Computed values

Au13Ge2 in P-1; r²SCAN; energy above hull 71 meV/atom; cohesive energy 3.41 eV/atom; states at Fermi level 0.26 per eV per atom; unenhanced Sommerfeld coefficient 9.2 mJ/(mol K²); density 16.44 g/cm³; formation energy with spin-orbit coupling 0.073 eV/atom
KTl2UI6 in R3; r2SCAN+U; vibrational entropy (50 K) 198 J/(mol K); vibrational entropy (100 K) 346 J/(mol K); vibrational entropy (200 K) 512 J/(mol K); vibrational entropy (298 K) 610 J/(mol K); vibrational entropy (600 K) 784 J/(mol K); vibrational entropy (1000 K) 911 J/(mol K)
SrIr2O6 in P-31m; r²SCAN; vibrational entropy (50 K) 18.0 J/(mol K); vibrational entropy (100 K) 54.0 J/(mol K); vibrational entropy (200 K) 124.2 J/(mol K); vibrational entropy (298 K) 185.4 J/(mol K); vibrational entropy (600 K) 319.5 J/(mol K); vibrational entropy (1000 K) 429.3 J/(mol K)
6H-perovskite Ru2DyBa3O9; r²SCAN; isochoric heat capacity (50 K) 76 J/(mol K); isochoric heat capacity (100 K) 160 J/(mol K); isochoric heat capacity (200 K) 260 J/(mol K); isochoric heat capacity (298 K) 308 J/(mol K); isochoric heat capacity (600 K) 354 J/(mol K); isochoric heat capacity (1000 K) 366 J/(mol K)
Co3Pt in I4/mmm, -3% uniaxial strain along [001]; PBEsol+DMFT; electronic heat capacity coefficient γ 57.40 mJ/(mol K²)
MnPt5Cu4 in Pmma; r²SCAN; energy above hull 51 meV/atom; cohesive energy 4.98 eV/atom; states at Fermi level 0.50 per eV per atom; unenhanced Sommerfeld coefficient 11.8 mJ/(mol K²); density 15.57 g/cm³; formation energy with spin-orbit coupling -0.239 eV/atom
Al2Cu2Co3(11-20) slab in R3m, t_film = 3.9 Å; PBEsol+DMFT; electronic heat capacity coefficient γ 200.20 mJ/(mol K²)
TiPtAl2 in P4/mmm; PBEsol+DMFT; electronic heat capacity coefficient γ 3.308 mJ/(mol K²)
amorphous W64Nb36 (at.%); r²SCAN (remark: a learned potential made the glass; some cells are partly ordered); states at Fermi level 0.78 per eV per atom; bare Sommerfeld coefficient 2.2 ×10⁻⁴ k_B/K per atom
AlCa3Na3P4 in P63mc; r²SCAN; isochoric heat capacity (50 K) 59 J/(mol K); isochoric heat capacity (100 K) 152 J/(mol K); isochoric heat capacity (200 K) 229 J/(mol K); isochoric heat capacity (298 K) 252 J/(mol K); isochoric heat capacity (600 K) 268 J/(mol K); isochoric heat capacity (1000 K) 272 J/(mol K)
SnPtSe in P213; r²SCAN; isochoric heat capacity (50 K) 23.7 J/(mol K); isochoric heat capacity (100 K) 51.3 J/(mol K); isochoric heat capacity (200 K) 67.5 J/(mol K); isochoric heat capacity (298 K) 71.4 J/(mol K); isochoric heat capacity (600 K) 74.1 J/(mol K); isochoric heat capacity (1000 K) 74.4 J/(mol K)
V2SnO6 in P-31m; r²SCAN; energy above hull 52 meV/atom; cohesive energy 5.62 eV/atom; states at Fermi level 0.05 per eV per atom; unenhanced Sommerfeld coefficient 1.08 mJ/(mol K²); density 5.62 g/cm³; formation energy with spin-orbit coupling -2.327 eV/atom
PtNi8Zr3 in R3m; r²SCAN; energy above hull 29 meV/atom; cohesive energy 5.50 eV/atom; states at Fermi level 0.67 per eV per atom; unenhanced Sommerfeld coefficient 19.0 mJ/(mol K²); density 9.81 g/cm³; formation energy with spin-orbit coupling -0.499 eV/atom
SnMgSr in P63/mmc; r²SCAN; energy above hull 59 meV/atom; cohesive energy 2.86 eV/atom; states at Fermi level 0.09 per eV per atom; unenhanced Sommerfeld coefficient 0.66 mJ/(mol K²); density 4.18 g/cm³; formation energy with spin-orbit coupling -0.610 eV/atom
Ba4Y2Cu6NiO15 in Cm; r2SCAN+U; energy above hull 19 meV/atom; states at Fermi level 0.15 per eV per atom; unenhanced Sommerfeld coefficient 9.8 mJ/(mol K²); density 6.22 g/cm³
In4V in Im-3m; PBEsol+DMFT; electronic heat capacity coefficient γ 31.125 mJ/(mol K²)
CuTiSb in I4/mmm; r²SCAN; energy above hull 110 meV/atom; cohesive energy 3.98 eV/atom; states at Fermi level 0.51 per eV per atom; unenhanced Sommerfeld coefficient 3.60 mJ/(mol K²); density 7.48 g/cm³; formation energy with spin-orbit coupling -0.266 eV/atom
Ni2CaGe2 in I4/mmm; r²SCAN; energy above hull 0.0 meV/atom; cohesive energy 4.39 eV/atom; states at Fermi level 0.58 per eV per atom; unenhanced Sommerfeld coefficient 6.90 mJ/(mol K²); density 6.15 g/cm³
BaVNiSb2 in I-4m2; PBEsol+DMFT; electronic heat capacity coefficient γ 64.55 mJ/(mol K²)
Ir2CaSi2 in P4/nmm; r²SCAN; energy above hull 53 meV/atom; cohesive energy 6.10 eV/atom; states at Fermi level 0.41 per eV per atom; unenhanced Sommerfeld coefficient 4.85 mJ/(mol K²); density 9.54 g/cm³; formation energy with spin-orbit coupling -0.955 eV/atom
AlZnHf4C2 in P-6m2; r²SCAN; energy above hull 68 meV/atom; cohesive energy 6.40 eV/atom; states at Fermi level 0.41 per eV per atom; unenhanced Sommerfeld coefficient 7.76 mJ/(mol K²); density 10.49 g/cm³; formation energy with spin-orbit coupling -0.689 eV/atom
Sc8PTe3S3 in R-3m; r²SCAN; energy above hull 76 meV/atom; cohesive energy 4.99 eV/atom; states at Fermi level 0.37 per eV per atom; unenhanced Sommerfeld coefficient 13.2 mJ/(mol K²); density 4.36 g/cm³; formation energy with spin-orbit coupling -1.572 eV/atom
NiMnSc in Imma; r²SCAN; energy above hull 0.0 meV/atom; cohesive energy 4.32 eV/atom; states at Fermi level 0.57 per eV per atom; unenhanced Sommerfeld coefficient 3.99 mJ/(mol K²); density 5.85 g/cm³
amorphous Fe85B15 (at.%); r²SCAN (remark: a learned potential made the glass); vibrational entropy at 300 K 3.15 k_B per atom; zero-point energy 45.7 meV/atom